Calculated properties

Crystal & Theory & Remark & Result \\
\hline
bcc W(110) grown on Na(110) & r2SCAN+rVV10 & - & ideal work of separation 1.45 J/m²; shortest film–substrate distance 2.97 Å; ΔΦ (film relative to the substrate) 2.05 eV \\
cubic GeTe(111) covered by LiGa(111) & r2SCAN+rVV10 with HSE06 band edges & this method failed a lab check: a barrier's change between two metals on one substrate & Schottky barrier height for electrons 0.64 eV; Schottky barrier height for holes -0.36 eV \\